Simulation summary

According to r²SCAN, monoclinic Pd₃Mg₉Ca (space group C2/m, no. 12) has a principal component of the electric field gradient at the calcium site of 0.50 ×10²¹ V/m², an asymmetry parameter η of the Ca EFG tensor of 0.32, a modulus of the calcium nuclear quadrupole coupling e²Qq/h of 0.497 MHz and a max. NQR freq. (Ca) of 0.105 MHz.
At the r²SCAN+rVV10 level, tetragonal RhLaBa₂ (space group P4/nmm, no. 129) shows an E_f of -0.3 eV atom⁻¹.